DFT results

CIF3 (Cmc21) (+1.5% biaxial strain in the (010) plane, other dimensions held) was studied in HSEsol, where its calculated Eg^dir equals 4.741 eV.

Al3GaN3P (Cm) was studied in DFT-PBEsol, where its mean atomic volume equals 12.8 Å3/atom.

amorphous Fe78B12Zr10 was studied in DFT (r2SCAN) (remark: a learned potential made the glass), where its density ρ equals 7.355 g/cc and its formation energy equals 0.038 eV/atom.

CuGe2As3 (Cc) was studied in DFT (r2SCAN), where its net magnetization equals 0.00 μ_B/atom.

Sr4SeS3 (C2/m) was studied in DFT (r2SCAN), where its electronic band gap at the r2SCAN level without SOC equals 2.77 eV.

V5W3Re10Al2(103) surface (I4/mmm) was studied in DFT (r2SCAN), where its γ_surf equals 3.73 J/m².

Within r²SCAN+rVV10, Pt2CuAl (I4/mmm) is found to have a density of states within about 0.2 eV of the Fermi energy of 0.228 states/eV per atom and a Fermi-surface average of vF of 10.08 10⁵ m/s.

Within DFT (r2SCAN), Rh4Ga3Si (I4/mmm) is found to have a principal EFG component Vzz at the Rh site of 2.82 ×10²¹ V/m², a rhodium electric field gradient (EFG) asymmetry parameter of 0.48, a principal EFG component Vzz at the Si site of -0.86 ×10²¹ V/m² and a silicon electric field gradient (EFG) asymmetry parameter of 0.00.

Within hybrid DFT (HSE06), Ga4NAs2Sb (I-42m) (at 1 GPa) is found to have a lowest zone-centre optic mode frequency (negative when imaginary) of 83.48 cm-1.

CaCuHg2F8 (P-1) was studied in DFT (r2SCAN), where its CBM effective mass equals 0.93 m_e.

Within DFT (r2SCAN), Sr2Cu2Ga3 (C2/m) is found to have a bandwidth of hyperbolic dispersion of 0.00 eV and an interband ε2 averaged over 800–2500 nm of 31.

Within r²SCAN+rVV10, Ag2HgGeTe2Se2 (C2) is found to have a mean atomic volume of 28.4 Å3/atom.